| Compound | Symmetry | System | Theory | Remark | Result |
|---|---|---|---|---|---|
| BaThBr6 | Pmma, #51 | Y on the Th site (YTh) | DD-RSH-CAM | further charges may be stable | (0/−) defect level above the top of the valence band 1.01 eV; (0/−) defect level below the bottom of the conduction band 4.06 eV |
| BaAuZn | P-6m2, #187 | - | r2SCAN meta-GGA | - | C11 69.0 GPa; C12 51.1 GPa; C13 30.2 GPa; C33 48.6 GPa; C44 10.9 GPa |
| Ba4Zn2Al3 | C2/m, #12 | - | r2SCAN meta-GGA | - | C11 37.7 GPa; C12 11.9 GPa; C13 14.4 GPa; C22 64.1 GPa; C23 11.7 GPa; C33 41.6 GPa |
| ZrRhPt6 | P4/mmm, #123 | - | r2SCAN meta-GGA | - | heat of formation -0.53 eV/atom |
| Sr2Ni4ZnSb3 | P-4m2, #115 | - | r2SCAN meta-GGA | - | mean Sr Bader volume 18.1 Å³; mean Ni Bader volume 16.4 Å³; mean Zn Bader volume 16.7 Å³; mean Sb Bader volume 26.2 Å³ |
| La2CoAl4Ge2 | I4/mmm, #139 | - | r2SCAN meta-GGA | - | Re εr at 633 nm wavelength 6.4; Im(ε) at 633 nm 16 |
| FrRb2H3 | P-3m1, #164 | - | r²SCAN+rVV10 | - | valence-band hole effective mass within the ab plane 1.2 m_0; hole effective mass along c 0.51 m_0 |
| Zr4CuSe4S4 | F-43m | (001) surface, 10.4 Å film | r2SCAN meta-GGA | - | electron work function 4.60 eV |